[r²SCAN] Ge2SmTh (space group Cmcm): cell volume V = 422.9 Å³, number of formula units Z = 4, volume per atom = 26.43 Å³
[r²SCAN] AlF6Nd (space group R-3): cell volume V (hexagonal axes) = 261.4 Å³, number of atoms in the cell = 24
[r²SCAN] O6Pb2SrTi (space group P4mm): cell volume V (Z = 1) = 141.6 Å³
[r²SCAN] Ag2In2S3Se (space group C2): cell volume V = 406.6 Å³, number of formula units Z = 2